{"compound": "potassium uranate", "space_group": "I4/mmm, no. 139", "system": "Sm-on-U substitution (Sm_U)", "method": "r2SCAN with HSE06 band edges", "remark": "4f levels left out", "charge-state transition level (2-/-) referenced to the VBM [eV]": 1.54, "charge-state transition level (2-/-) under the CBM [eV]": 2.38, "charge-state transition level (3-/2-) referenced to the VBM [eV]": 3.23}
{"compound": "AlAs₈In₇", "space_group": "F4̄3m, no. 216", "system": "Ce-on-In substitution (Ce_In), position 4a, x/a = 0, y/b = 0, z/c = 0", "method": "r2SCAN+rVV10 with HSE06 band edges", "charge-state transition level (0/+) referenced to the VBM [eV]": 0.17, "donor ionization energy (0/+) [eV]": 0.52}
{"compound": "Mo₂N₇Sr₅", "space_group": "P1̄, no. 2", "system": "Si-on-N substitution (Si_N), Wyck. 2i, x/a = 0.03, y/b = 0.55, z/c = 0.82", "method": "DFT-HSE06", "acceptor ionization energy (-/0) [eV]": 0.79, "charge-state transition level (-/0) under the CBM [eV]": 1.29}
{"compound": "O3-NaO₂Rh", "system": "H interstitial defect (Hᵢ)", "method": "DD-RSH-CAM", "charge-state transition level (0/+) referenced to the VBM [eV]": 2.51, "donor ionization energy (0/+) [eV]": 1.84, "acceptor ionization energy (-/0) [eV]": 3.49, "charge-state transition level (-/0) under the CBM [eV]": 0.86}
{"compound": "monoclinic HfO2", "space_group": "P21/c", "system": "S on O's site next to S on O's site", "method": "DFT-r2SCAN", "remark": "S_O–S_O(+6) may not be converged; the host may rearrange around S_O–S_O(+6); a level of S_O–S_O may be missing", "charge-state transition level (4+/6+) referenced to the VBM [eV]": 0.49}
{"compound": "Cu3Ga3SiSe8", "space_group": "P-4", "system": "Sm on Cu's site, site 1a at 0 0 0", "method": "r2SCAN with HSE06 band edges", "remark": "further charges may be stable; 4f levels left out", "charge-state transition level (0/2+) referenced to the VBM [eV]": 1.56, "charge-state transition level (0/2+) under the CBM [eV]": 0.42}
{"compound": "Heusler Ru₂SnTi", "space_group": "Fm3̄m, no. 225", "system": "Sb-on-Sn substitution (Sb_Sn)", "method": "DD-RSH-CAM", "remark": "further charges may be stable", "charge-state transition level (0/+) referenced to the VBM [eV]": 0.42, "donor ionization energy (0/+) [eV]": 0.00}
{"compound": "wurtzite AlN", "space_group": "P63mc", "system": "Ca on Al's site next to Ca on Al's site", "method": "PBE0", "charge-state transition level (+/2+) referenced to the VBM [eV]": 0.46, "charge-state transition level (0/+) referenced to the VBM [eV]": 0.93, "acceptor ionization energy (-/0) [eV]": 1.38, "charge-state transition level (2-/-) referenced to the VBM [eV]": 2.23}
{"compound": "dicalcium hexaborate", "space_group": "P2₁/c, no. 14", "system": "vacant B site (Va_B), Wyck. 4e, frac. coords [0.2, 0.24, 0.31]", "method": "r2SCAN with HSE06 band edges", "remark": "further charges may be stable", "charge-state transition level (2+/3+) referenced to the VBM [eV]": 0.04, "charge-state transition level (2+/3+) under the CBM [eV]": 7.48, "charge-state transition level (+/2+) referenced to the VBM [eV]": 0.44, "charge-state transition level (+/2+) under the CBM [eV]": 7.08, "charge-state transition level (0/+) referenced to the VBM [eV]": 1.92, "donor ionization energy (0/+) [eV]": 5.60}
{"compound": "Ge4Se3S", "space_group": "P-1", "system": "interstitial Se", "method": "r2SCAN+rVV10 with HSE06 band edges", "remark": "further charges may be stable", "charge-state transition level (0/2+) referenced to the VBM [eV]": 0.15, "charge-state transition level (0/2+) under the CBM [eV]": 1.30, "charge-state transition level (2-/0) referenced to the VBM [eV]": 0.90, "charge-state transition level (2-/0) under the CBM [eV]": 0.55}
{"compound": "BiFS₂Sr", "space_group": "P4/nmm, no. 129", "system": "vacant Sr site (Va_Sr)", "method": "r2SCAN+rVV10 with HSE06 band edges", "remark": "further charges may be stable; By its imaginary polar vibration the perfect crystal would distort at 0 K, and these numbers are for the undistorted form", "charge-state transition level (2-/4+) referenced to the VBM [eV]": 0.62, "charge-state transition level (2-/4+) under the CBM [eV]": 0.60}
{"compound": "C8H8Cu2N8", "space_group": "P21/c", "system": "H vacancy, site 4e at 0.07 0.01 0.85", "method": "DFT-HSE06", "remark": "further charges may be stable", "acceptor ionization energy (-/0) [eV]": 2.80, "charge-state transition level (-/0) under the CBM [eV]": 1.29}
{"compound": "Ba2HfO4", "space_group": "I4/mmm", "system": "O vacancy, site 4e at 0 0 0.16", "method": "r2SCAN with HSE06 band edges", "remark": "further charges may be stable", "charge-state transition level (+/2+) referenced to the VBM [eV]": 2.81, "charge-state transition level (+/2+) under the CBM [eV]": 2.05, "charge-state transition level (0/+) referenced to the VBM [eV]": 4.14, "donor ionization energy (0/+) [eV]": 0.72}
{"compound": "tetracalcium trialuminate", "space_group": "I4̄3m, no. 217", "system": "H interstitial defect (Hᵢ)", "method": "r2SCAN with HSE06 band edges", "charge-state transition level (0/+) referenced to the VBM [eV]": 3.76, "donor ionization energy (0/+) [eV]": 1.81}
{"compound": "Mg3N2", "space_group": "Ia-3", "system": "Cu on Mg's site", "method": "DFT-HSE06", "charge-state transition level (0/+) referenced to the VBM [eV]": 0.52, "donor ionization energy (0/+) [eV]": 2.23, "acceptor ionization energy (-/0) [eV]": 1.50, "charge-state transition level (-/0) under the CBM [eV]": 1.25}
{"compound": "C6H3Cl2OTl", "space_group": "P21/c", "system": "N on O's site", "method": "DD-RSH-CAM", "acceptor ionization energy (-/0) [eV]": 2.53, "charge-state transition level (-/0) under the CBM [eV]": 2.41}
{"compound": "S₃SeZr₂", "space_group": "C2/m, no. 12", "system": "Nb-on-Zr substitution (Nb_Zr), Wyck. 4i, x/a = 0.25, y/b = 0, z/c = 0.12", "method": "r2SCAN+rVV10 with HSE06 band edges", "charge-state transition level (0/+) referenced to the VBM [eV]": 0.92, "donor ionization energy (0/+) [eV]": 0.42, "acceptor ionization energy (-/0) [eV]": 1.17, "charge-state transition level (-/0) under the CBM [eV]": 0.17}
{"compound": "amorphous O₀.₇₁₄₃Ta₀.₂₈₅₇", "system": "holes trapped by the film itself, arithmetic mean over sites", "method": "DFT-HSE06", "remark": "this method failed its lab check; a learned potential made the glass", "charge-state transition level (+/2+) referenced to the VBM [eV]": 1.88, "charge-state transition level (+/2+) under the CBM [eV]": 3.01, "charge-state transition level (0/+) referenced to the VBM [eV]": 1.01, "donor ionization energy (0/+) [eV]": 3.87, "charge-state transition level (0/2+) referenced to the VBM [eV]": 1.45, "charge-state transition level (0/2+) under the CBM [eV]": 3.44}
{"compound": "Ba₂InSbSe₅", "space_group": "Cmc2₁, no. 36", "system": "Cr-on-In substitution (Cr_In)", "method": "DFT-HSE06", "remark": "By its imaginary polar vibration the perfect crystal would distort at 0 K, and these numbers are for the undistorted form", "charge-state transition level (0/+) referenced to the VBM [eV]": 0.22, "donor ionization energy (0/+) [eV]": 1.26, "acceptor ionization energy (-/0) [eV]": 0.51, "charge-state transition level (-/0) under the CBM [eV]": 0.97}
{"compound": "norsethite barium magnesium carbonate", "space_group": "R3̄c, no. 167", "system": "La-on-Ba substitution (La_Ba)", "method": "DD-RSH-CAM", "charge-state transition level (0/+) referenced to the VBM [eV]": 6.85, "donor ionization energy (0/+) [eV]": 2.21, "acceptor ionization energy (-/0) [eV]": 6.94, "charge-state transition level (-/0) under the CBM [eV]": 2.13, "charge-state transition level (2-/-) referenced to the VBM [eV]": 7.66, "charge-state transition level (2-/-) under the CBM [eV]": 1.41}
{"compound": "anhydrite (calcium sulfate)", "system": "Li-on-Ca substitution (Li_Ca)", "method": "r2SCAN with HSE06 band edges", "remark": "further charges may be stable", "acceptor ionization energy (-/0) [eV]": 1.78, "charge-state transition level (-/0) under the CBM [eV]": 6.31}
{"compound": "Ba₅SnTe₆", "space_group": "C2/m, no. 12", "system": "Sn on the Te site (Sn_Te), Wyck. 4i, x/a = 0.26, y/b = 0, z/c = 0.74", "method": "DD-RSH-CAM", "remark": "further charges may be stable", "charge-state transition level (2-/-) referenced to the VBM [eV]": 1.82, "charge-state transition level (2-/-) under the CBM [eV]": 0.73}
{"compound": "β-Ga2O3", "space_group": "C2/m", "system": "Mg on Ga's site next to Mg on Ga's site", "method": "DFT-r2SCAN", "charge-state transition level (0/+) referenced to the VBM [eV]": -0.08, "acceptor ionization energy (-/0) [eV]": 0.18, "charge-state transition level (2-/-) referenced to the VBM [eV]": 0.62}
{"compound": "CHf₂N₄", "space_group": "P3̄m1, no. 164", "system": "vacant N site (Va_N), crystallographic site 2d, x/a = 1/3, y/b = 2/3, z/c = 0.61", "method": "r2SCAN with HSE06 band edges", "remark": "further charges may be stable", "acceptor ionization energy (-/0) [eV]": 3.17, "charge-state transition level (-/0) under the CBM [eV]": 0.38, "charge-state transition level (2-/-) referenced to the VBM [eV]": 3.48, "charge-state transition level (2-/-) under the CBM [eV]": 0.07, "charge-state transition level (3-/2-) referenced to the VBM [eV]": 3.50, "charge-state transition level (3-/2-) under the CBM [eV]": 0.05}